First-principles data

[Boltzmann equation in PET-MAD, on a structure that the potential relaxed and DFT didn't] SnZnCs₂Se₂S₂ (C2/c, No. 15), temperature: 300: average lattice thermal conductivity at room temperature from the Boltzmann transport equation with a machine-learned potential = 0.56 W/m·K, κph at room temperature along the most thermally conductive direction, from the BTE using a machine learning potential (MLP) = 0.66 W/m·K, κL along the lowest-κ direction at room temperature (MLIP, BTE) = 0.39 W/m·K, ratio of largest to smallest principal lattice thermal conductivity at room temperature from the phonon Boltzmann equation with a machine-learnt potential = 1.70, mean lattice contribution to the thermal conductivity at room temperature with all elements monoisotopic (Boltzmann equation, machine-learnt potential) = 0.56 W/m·K, MLIP-BTE average phonon linewidth normalized by frequency at room temperature = 4.22 %
[Boltzmann equation in PET-MAD, on a structure that the potential relaxed and DFT didn't] InZn₃PS₃ (R3m, No. 160), temperature: 300: average lattice thermal conductivity at room temperature from the Boltzmann transport equation with a machine-learned potential = 18.01 W/m·K, κph at room temperature along the most thermally conductive direction, from the BTE using a machine learning potential (MLP) = 18.21 W/m·K, κL along the lowest-κ direction at room temperature (MLIP, BTE) = 17.91 W/m·K, ratio of largest to smallest principal lattice thermal conductivity at room temperature from the phonon Boltzmann equation with a machine-learnt potential = 1.02, mean lattice contribution to the thermal conductivity at room temperature with all elements monoisotopic (Boltzmann equation, machine-learnt potential) = 18.42 W/m·K, MLIP-BTE average phonon linewidth normalized by frequency at room temperature = 1.60 %
[Boltzmann equation in PET-MAD, on a structure that the potential relaxed and DFT didn't] ordered Mg₀.₇₅Hg₀.₂₅Se (P4̄m2, No. 115), temperature: 300: average lattice thermal conductivity at room temperature from the Boltzmann transport equation with a machine-learned potential = 2.46 W/m·K, κph at room temperature along the most thermally conductive direction, from the BTE using a machine learning potential (MLP) = 3.15 W/m·K, κL along the lowest-κ direction at room temperature (MLIP, BTE) = 1.10 W/m·K, ratio of largest to smallest principal lattice thermal conductivity at room temperature from the phonon Boltzmann equation with a machine-learnt potential = 2.87, mean lattice contribution to the thermal conductivity at room temperature with all elements monoisotopic (Boltzmann equation, machine-learnt potential) = 2.55 W/m·K, MLIP-BTE average phonon linewidth normalized by frequency at room temperature = 3.02 %
[Boltzmann equation in PET-MAD, on a structure that the potential relaxed and DFT didn't] VZnLiO₄ (R3̄, No. 148), temperature: 300: average lattice thermal conductivity at room temperature from the Boltzmann transport equation with a machine-learned potential = 4.00 W/m·K, κph at room temperature along the most thermally conductive direction, from the BTE using a machine learning potential (MLP) = 4.43 W/m·K, κL along the lowest-κ direction at room temperature (MLIP, BTE) = 3.78 W/m·K, ratio of largest to smallest principal lattice thermal conductivity at room temperature from the phonon Boltzmann equation with a machine-learnt potential = 1.17, mean lattice contribution to the thermal conductivity at room temperature with all elements monoisotopic (Boltzmann equation, machine-learnt potential) = 4.03 W/m·K, MLIP-BTE average phonon linewidth normalized by frequency at room temperature = 1.83 %
[Boltzmann equation in PET-MAD, on a structure that the potential relaxed and DFT didn't] ScAsO4 (I41/amd), temperature: 300: average lattice thermal conductivity at room temperature from the Boltzmann transport equation with a machine-learned potential = 10.73 W/m·K, κph at room temperature along the most thermally conductive direction, from the BTE using a machine learning potential (MLP) = 13.49 W/m·K, κL along the lowest-κ direction at room temperature (MLIP, BTE) = 9.35 W/m·K, ratio of largest to smallest principal lattice thermal conductivity at room temperature from the phonon Boltzmann equation with a machine-learnt potential = 1.44, mean lattice contribution to the thermal conductivity at room temperature with all elements monoisotopic (Boltzmann equation, machine-learnt potential) = 10.75 W/m·K, MLIP-BTE average phonon linewidth normalized by frequency at room temperature = 1.55 %
[Boltzmann equation in PET-MAD, on a structure that the potential relaxed and DFT didn't] K4PbGe3 (P-43n), temperature: 300: average lattice thermal conductivity at room temperature from the Boltzmann transport equation with a machine-learned potential = 0.25 W/m·K, κph at room temperature along the most thermally conductive direction, from the BTE using a machine learning potential (MLP) = 0.25 W/m·K, κL along the lowest-κ direction at room temperature (MLIP, BTE) = 0.25 W/m·K, ratio of largest to smallest principal lattice thermal conductivity at room temperature from the phonon Boltzmann equation with a machine-learnt potential = 1.00, mean lattice contribution to the thermal conductivity at room temperature with all elements monoisotopic (Boltzmann equation, machine-learnt potential) = 0.25 W/m·K, MLIP-BTE average phonon linewidth normalized by frequency at room temperature = 5.91 %
[Boltzmann equation in PET-MAD, on a structure that the potential relaxed and DFT didn't] CdYCsTe₃ (Cmcm, No. 63), temperature: 300: average lattice thermal conductivity at room temperature from the Boltzmann transport equation with a machine-learned potential = 0.80 W/m·K, κph at room temperature along the most thermally conductive direction, from the BTE using a machine learning potential (MLP) = 1.15 W/m·K, κL along the lowest-κ direction at room temperature (MLIP, BTE) = 0.32 W/m·K, ratio of largest to smallest principal lattice thermal conductivity at room temperature from the phonon Boltzmann equation with a machine-learnt potential = 3.62, mean lattice contribution to the thermal conductivity at room temperature with all elements monoisotopic (Boltzmann equation, machine-learnt potential) = 0.80 W/m·K, MLIP-BTE average phonon linewidth normalized by frequency at room temperature = 2.80 %
[Boltzmann equation in PET-MAD, on a structure that the potential relaxed and DFT didn't] GePN₃ (P2₁, No. 4), temperature: 300: average lattice thermal conductivity at room temperature from the Boltzmann transport equation with a machine-learned potential = 48.57 W/m·K, κph at room temperature along the most thermally conductive direction, from the BTE using a machine learning potential (MLP) = 54.40 W/m·K, κL along the lowest-κ direction at room temperature (MLIP, BTE) = 39.02 W/m·K, ratio of largest to smallest principal lattice thermal conductivity at room temperature from the phonon Boltzmann equation with a machine-learnt potential = 1.39, mean lattice contribution to the thermal conductivity at room temperature with all elements monoisotopic (Boltzmann equation, machine-learnt potential) = 51.11 W/m·K, MLIP-BTE average phonon linewidth normalized by frequency at room temperature = 0.54 %
[Boltzmann equation in PET-OMat, on a structure that the potential relaxed and DFT didn't] V₄ZnCu₃O₁₄ (P1, No. 1), temperature: 300 (remark: without scattering by spins): average lattice thermal conductivity at room temperature from the Boltzmann transport equation with a machine-learned potential = 1.31 W/m·K, κph at room temperature along the most thermally conductive direction, from the BTE using a machine learning potential (MLP) = 1.69 W/m·K, κL along the lowest-κ direction at room temperature (MLIP, BTE) = 0.73 W/m·K, ratio of largest to smallest principal lattice thermal conductivity at room temperature from the phonon Boltzmann equation with a machine-learnt potential = 2.30, mean lattice contribution to the thermal conductivity at room temperature with all elements monoisotopic (Boltzmann equation, machine-learnt potential) = 1.31 W/m·K, κL along a at room temperature (MLIP, BTE) = 1.28 W/m·K
[Boltzmann equation in PET-MAD, on a structure that the potential relaxed and DFT didn't] YGe4Si4O (R-3m), temperature: 300: average lattice thermal conductivity at room temperature from the Boltzmann transport equation with a machine-learned potential = 17.55 W/m·K, κph at room temperature along the most thermally conductive direction, from the BTE using a machine learning potential (MLP) = 22.90 W/m·K, κL along the lowest-κ direction at room temperature (MLIP, BTE) = 6.85 W/m·K, ratio of largest to smallest principal lattice thermal conductivity at room temperature from the phonon Boltzmann equation with a machine-learnt potential = 3.34, mean lattice contribution to the thermal conductivity at room temperature with all elements monoisotopic (Boltzmann equation, machine-learnt potential) = 19.47 W/m·K, MLIP-BTE average phonon linewidth normalized by frequency at room temperature = 0.64 %
[Boltzmann equation in PET-MAD, on a structure that the potential relaxed and DFT didn't] zircon-type YAsO4 (I41/amd), temperature: 300: average lattice thermal conductivity at room temperature from the Boltzmann transport equation with a machine-learned potential = 13.82 W/m·K, κph at room temperature along the most thermally conductive direction, from the BTE using a machine learning potential (MLP) = 20.03 W/m·K, κL along the lowest-κ direction at room temperature (MLIP, BTE) = 10.71 W/m·K, ratio of largest to smallest principal lattice thermal conductivity at room temperature from the phonon Boltzmann equation with a machine-learnt potential = 1.87, mean lattice contribution to the thermal conductivity at room temperature with all elements monoisotopic (Boltzmann equation, machine-learnt potential) = 13.84 W/m·K, MLIP-BTE average phonon linewidth normalized by frequency at room temperature = 1.16 %
[Boltzmann equation in PET-MAD, on a structure that the potential relaxed and DFT didn't] Bi₈SnGa₄Zn₆Rb₄Sb₄ (I4̄2m, No. 121), temperature: 300: average lattice thermal conductivity at room temperature from the Boltzmann transport equation with a machine-learned potential = 0.74 W/m·K, κph at room temperature along the most thermally conductive direction, from the BTE using a machine learning potential (MLP) = 0.83 W/m·K, κL along the lowest-κ direction at room temperature (MLIP, BTE) = 0.69 W/m·K, ratio of largest to smallest principal lattice thermal conductivity at room temperature from the phonon Boltzmann equation with a machine-learnt potential = 1.20, mean lattice contribution to the thermal conductivity at room temperature with all elements monoisotopic (Boltzmann equation, machine-learnt potential) = 0.74 W/m·K, MLIP-BTE average phonon linewidth normalized by frequency at room temperature = 3.04 %
[Boltzmann equation in PET-MAD, on a structure that the potential relaxed and DFT didn't] NiRbIO₆ (P312, No. 149), temperature: 300, grain: 50: average lattice thermal conductivity at room temperature from the Boltzmann transport equation with a machine-learned potential = 7.61 W/m·K, κph at room temperature along the most thermally conductive direction, from the BTE using a machine learning potential (MLP) = 10.62 W/m·K, κL along the lowest-κ direction at room temperature (MLIP, BTE) = 1.58 W/m·K, ratio of largest to smallest principal lattice thermal conductivity at room temperature from the phonon Boltzmann equation with a machine-learnt potential = 6.70, mean lattice contribution to the thermal conductivity at room temperature with all elements monoisotopic (Boltzmann equation, machine-learnt potential) = 7.71 W/m·K, MLIP-BTE average phonon linewidth normalized by frequency at room temperature = 0.86 %